{"compound": "hafnium tin oxide (HfSnO₄)", "space_group": "#109", "system": "temp. 600 K", "method": "DFT (r2SCAN)", "median phonon mean free path for heat conduction [nm]": 28, "v_median of heat-carrying phonons [km s⁻¹]": 3.2, "median heat-carrier lifetime [ps]": 8.2}
{"compound": "Pr(SO₄)(OH)", "space_group": "#14", "system": "temp. 300 K", "method": "DFT (r2SCAN)", "median phonon mean free path for heat conduction [nm]": 17, "v_median of heat-carrying phonons [km s⁻¹]": 2.9, "median heat-carrier lifetime [ps]": 5.4}
{"compound": "ordered Hg₀.₂₅Cd₀.₇₅Te", "space_group": "#121", "system": "temp. 300 K", "method": "r2SCAN+rVV10", "median phonon mean free path for heat conduction [nm]": 40, "v_median of heat-carrying phonons [km s⁻¹]": 1.6, "median heat-carrier lifetime [ps]": 26}
{"compound": "copper mercury gallium telluride (CuHg₂GaTe₄)", "space_group": "#121", "system": "temp. 300 K", "method": "r2SCAN+rVV10", "median phonon mean free path for heat conduction [nm]": 13, "v_median of heat-carrying phonons [km s⁻¹]": 1.5, "median heat-carrier lifetime [ps]": 12}
{"compound": "niobium nitride (Nb₅N₆)", "space_group": "#193", "system": "temp. 600 K", "method": "DFT (r2SCAN)", "median phonon mean free path for heat conduction [nm]": 13, "v_median of heat-carrying phonons [km s⁻¹]": 3.4, "median heat-carrier lifetime [ps]": 4.7}
{"compound": "B₂SeS₂", "space_group": "#109", "system": "temp. 300 K", "method": "DFT (r2SCAN)", "median phonon mean free path for heat conduction [nm]": 170, "v_median of heat-carrying phonons [km s⁻¹]": 3.5, "median heat-carrier lifetime [ps]": 42}
{"compound": "TlBa3US6", "space_group": "R-3c", "system": "at 300 K", "method": "r2SCAN+rVV10", "median phonon mean free path for heat conduction [nm]": 20, "v_median of heat-carrying phonons [km s⁻¹]": 1.7, "median heat-carrier lifetime [ps]": 12}
{"compound": "barium zirconium nitride (Ba₄ZrN₄)", "space_group": "#2", "system": "temp. 300 K", "method": "DFT (r2SCAN)", "median phonon mean free path for heat conduction [nm]": 5.8, "v_median of heat-carrying phonons [km s⁻¹]": 1.9, "median heat-carrier lifetime [ps]": 3.5}
{"compound": "cadmium zinc telluride (Cd₂ZnTe₃)", "space_group": "#9", "system": "temp. 300 K", "method": "r2SCAN+rVV10", "median phonon mean free path for heat conduction [nm]": 170, "v_median of heat-carrying phonons [km s⁻¹]": 1.7, "median heat-carrier lifetime [ps]": 92}
{"compound": "copper chromium titanium sulfide (Cu₂Cr₃TiS₈)", "space_group": "#166", "system": "temp. 600 K", "method": "DFT (r2SCAN)", "median phonon mean free path for heat conduction [nm]": 90, "v_median of heat-carrying phonons [km s⁻¹]": 3.1, "median heat-carrier lifetime [ps]": 20}
{"compound": "tantalum vanadium oxide (TaVO₄)", "space_group": "#12", "system": "temp. 600 K", "method": "r2SCAN+U", "median phonon mean free path for heat conduction [nm]": 26, "v_median of heat-carrying phonons [km s⁻¹]": 3.0, "median heat-carrier lifetime [ps]": 7.3}
{"compound": "T′-praseodymium cuprate", "space_group": "#139", "system": "temp. 600 K", "method": "DFT (r2SCAN)", "median phonon mean free path for heat conduction [nm]": 5.0, "v_median of heat-carrying phonons [km s⁻¹]": 3.1, "median heat-carrier lifetime [ps]": 2.3}
{"compound": "strontium calcium fluoride (SrCa₂F₆)", "space_group": "#139", "system": "temp. 300 K", "method": "DFT (r2SCAN)", "median phonon mean free path for heat conduction [nm]": 12, "v_median of heat-carrying phonons [km s⁻¹]": 3.1, "median heat-carrier lifetime [ps]": 4.2}
{"compound": "chalcopyrite BeSiN2", "space_group": "I-42d", "system": "at 300 K", "method": "DFT (r2SCAN)", "median phonon mean free path for heat conduction [nm]": 180, "v_median of heat-carrying phonons [km s⁻¹]": 6.5, "median heat-carrier lifetime [ps]": 24}
{"compound": "manganese gallium chromium sulfide (MnGaCr₄S₈)", "space_group": "#216", "system": "temp. 300 K", "method": "DFT (r2SCAN)", "median phonon mean free path for heat conduction [nm]": 110, "v_median of heat-carrying phonons [km s⁻¹]": 3.1, "median heat-carrier lifetime [ps]": 27}
{"compound": "lithium radium yttrium sulfide (LiRaYS₃)", "space_group": "#63", "system": "temp. 600 K", "method": "DFT (r2SCAN)", "median phonon mean free path for heat conduction [nm]": 6.7, "v_median of heat-carrying phonons [km s⁻¹]": 2.3, "median heat-carrier lifetime [ps]": 4.8}
{"compound": "BeAl₂SiN₄", "space_group": "#121", "system": "temp. 300 K", "method": "DFT (r2SCAN)", "median phonon mean free path for heat conduction [nm]": 130, "v_median of heat-carrying phonons [km s⁻¹]": 6.2, "median heat-carrier lifetime [ps]": 19}
{"compound": "WAl₄ intermetallic", "space_group": "#8", "system": "temp. 600 K", "method": "DFT (r2SCAN)", "median phonon mean free path for heat conduction [nm]": 15, "v_median of heat-carrying phonons [km s⁻¹]": 3.3, "median heat-carrier lifetime [ps]": 4.2}
{"compound": "molybdenum chromium silicide (MoCr₂Si₆)", "space_group": "#21", "system": "temp. 300 K", "method": "DFT (r2SCAN)", "median phonon mean free path for heat conduction [nm]": 45, "v_median of heat-carrying phonons [km s⁻¹]": 4.9, "median heat-carrier lifetime [ps]": 8.4}
{"compound": "strontium manganese oxide (Sr₃Mn₂O₇)", "space_group": "#139", "system": "temp. 600 K", "method": "r2SCAN+U", "median phonon mean free path for heat conduction [nm]": 13, "v_median of heat-carrying phonons [km s⁻¹]": 3.7, "median heat-carrier lifetime [ps]": 3.5}
{"compound": "rubidium lithium cobalt hydride (Rb₂LiCoH₆)", "space_group": "#164", "system": "temp. 300 K", "method": "DFT (r2SCAN)", "median phonon mean free path for heat conduction [nm]": 17, "v_median of heat-carrying phonons [km s⁻¹]": 2.3, "median heat-carrier lifetime [ps]": 7.9}
{"compound": "Hf3Ni4Sb2As2", "space_group": "I-42m", "system": "at 600 K", "method": "DFT (r2SCAN)", "median phonon mean free path for heat conduction [nm]": 30, "v_median of heat-carrying phonons [km s⁻¹]": 2.5, "median heat-carrier lifetime [ps]": 9.7}
{"compound": "scandium tungsten oxide (Sc₂WO₆)", "space_group": "#150", "system": "temp. 600 K", "method": "DFT (r2SCAN)", "median phonon mean free path for heat conduction [nm]": 26, "v_median of heat-carrying phonons [km s⁻¹]": 3.0, "median heat-carrier lifetime [ps]": 6.6}
{"compound": "Sr₂AlGeP", "space_group": "#11", "system": "temp. 600 K", "method": "r2SCAN+rVV10", "median phonon mean free path for heat conduction [nm]": 11, "v_median of heat-carrying phonons [km s⁻¹]": 2.2, "median heat-carrier lifetime [ps]": 4.5}